nickel(II) stannate (space group R3̄, rhombohedral) by r²SCAN+U => c_v at 298 K 0.423 J g⁻¹ K⁻¹
Zr₂TiCu₂In₃ intermetallic (space group Amm2, orthorhombic) by DFT (r2SCAN) => net magnetic moment μ 0.1 μB per atom
KBiZnSe3 (space group P21/m) by r²SCAN+rVV10 => nearest-neighbour Zn–Se distance 2.44 Å, nearest-neighbour Bi–Se distance 2.76 Å, nearest-neighbour K–Se distance 3.31 Å
Ti₃NbIn₂ intermetallic (space group P4/mmm, tetragonal) by DFT (r2SCAN) => small-sphere absorption in water over the 400–700 nm range 13 μm²/μm³, small-sphere absorption in water over the 700–1350 nm range 4.4 μm²/μm³
HfTi2S (space group Cmcm) by DFT (r2SCAN) => avg. Bader charge (Hf) 0.63 e, avg. Bader charge (Ti) 0.60 e, avg. Bader charge (S) -1.83 e
CaWO4 (space group I41/a), (101) surface, 9.5 Å film by DFT (PBEsol) => surface energy per unit area 0.6 J m⁻²
CsK₄GeO₃N₂H₃ (space group P1, triclinic) by DFT (r2SCAN) => volume per atom 17 Å³ per atom
alpha-GeTe (space group R3m), Ge vacancy by hybrid DFT (HSE06) => (0/-) level relative to the valence band maximum 0.00 eV, (0/-) level's depth below the conduction band minimum 0.73 eV, (-/2-) level relative to the valence band maximum 0.00 eV, (-/2-) level's depth below the conduction band minimum 0.73 eV
magnesium cadmium zinc sulfide MgCd₆ZnS₈ (space group P4̄2m, tetragonal) by DFT (PBEsol) => volume per atom 24 Å³ per atom
TaMnAl intermetallic (space group Cmcm, orthorhombic), (001) surface by DFT (r2SCAN) => surface energy per unit area 2.3 J m⁻²
AsP3 (space group Pm), at 600 K by r²SCAN+rVV10 => median group velocity of heat-carrying phonons along the direction of lowest thermal conductivity 1.3 km/s, median relaxation time of heat-carrying phonons along the lowest-κ direction 3.0 ps
YPdGa₂Al intermetallic (space group I4̄m2, tetragonal) by DFT (r2SCAN) => number of 4d electrons per yttrium atom in filled states 2.0, mean energy of the filled yttrium 4d states measured from the Fermi level -2.15 eV, number of 4d electrons per palladium atom in filled states 9.3, mean energy of the filled palladium 4d states measured from the Fermi level -3.39 eV, number of 4s electrons per gallium atom in filled states 1.0, mean energy of the filled gallium 4s states measured from the Fermi level -7.23 eV